Calculated properties

r²SCAN run on AlCu in C2/m, monoclinic finished: constant-volume heat capacity at 50 K = 9.8 J/(mol K), constant-volume heat capacity at 100 K = 26.2 J/(mol K), constant-volume heat capacity at 200 K = 40.8 J/(mol K), constant-volume heat capacity at 298 K = 45.4 J/(mol K), constant-volume heat capacity at 600 K = 48.6 J/(mol K), constant-volume heat capacity at 1000 K = 49.4 J/(mol K)
r2SCAN+rVV10 run on As₂Cs₂Pd in Cmcm, orthorhombic finished: constant-volume heat capacity at 50 K = 72.0 J/(mol K), constant-volume heat capacity at 100 K = 101.0 J/(mol K), constant-volume heat capacity at 200 K = 117.0 J/(mol K), constant-volume heat capacity at 298 K = 121.0 J/(mol K), constant-volume heat capacity at 600 K = 124.0 J/(mol K), constant-volume heat capacity at 1000 K = 124.5 J/(mol K)
r²SCAN run on cubic perovskite CsF₃Hg finished: constant-volume heat capacity at 50 K = 60.5 J/(mol K), constant-volume heat capacity at 100 K = 92.0 J/(mol K), constant-volume heat capacity at 200 K = 112.0 J/(mol K), constant-volume heat capacity at 298 K = 118.0 J/(mol K), constant-volume heat capacity at 600 K = 123.0 J/(mol K), constant-volume heat capacity at 1000 K = 124.0 J/(mol K)
r²SCAN run on MnGa2S4 in P-42m finished: constant-volume heat capacity at 50 K = 38.5 J/(mol K), constant-volume heat capacity at 100 K = 85.4 J/(mol K), constant-volume heat capacity at 200 K = 137.9 J/(mol K), constant-volume heat capacity at 298 K = 156.1 J/(mol K), constant-volume heat capacity at 600 K = 169.4 J/(mol K), constant-volume heat capacity at 1000 K = 172.9 J/(mol K)
r²SCAN run on C₄CaO₄ in I4₁/amd, tetragonal finished: constant-volume heat capacity at 50 K = 37.8 J/(mol K), constant-volume heat capacity at 100 K = 77.4 J/(mol K), constant-volume heat capacity at 200 K = 115.2 J/(mol K), constant-volume heat capacity at 298 K = 138.6 J/(mol K), constant-volume heat capacity at 600 K = 179.1 J/(mol K), constant-volume heat capacity at 1000 K = 202.5 J/(mol K)
r2SCAN+U+rVV10 run on Cl₇CsTi₂ in P2₁/m, monoclinic finished: constant-volume heat capacity at 50 K = 84 J/(mol K), constant-volume heat capacity at 100 K = 154 J/(mol K), constant-volume heat capacity at 200 K = 213 J/(mol K), constant-volume heat capacity at 298 K = 231 J/(mol K), constant-volume heat capacity at 600 K = 245 J/(mol K), constant-volume heat capacity at 1000 K = 248 J/(mol K)
r²SCAN run on BaTb2PdO5 in P4/mbm finished: constant-volume heat capacity at 50 K = 43.2 J/(mol K), constant-volume heat capacity at 100 K = 100.8 J/(mol K), constant-volume heat capacity at 200 K = 161.1 J/(mol K), constant-volume heat capacity at 298 K = 187.2 J/(mol K), constant-volume heat capacity at 600 K = 213.3 J/(mol K), constant-volume heat capacity at 1000 K = 220.5 J/(mol K)
r²SCAN run on MoSi2-type Al₂Fe in I4/mmm, tetragonal finished: constant-volume heat capacity at 50 K = 4.8 J/(mol K), constant-volume heat capacity at 100 K = 23.7 J/(mol K), constant-volume heat capacity at 200 K = 52.2 J/(mol K), constant-volume heat capacity at 298 K = 63.0 J/(mol K), constant-volume heat capacity at 600 K = 71.7 J/(mol K), constant-volume heat capacity at 1000 K = 73.5 J/(mol K)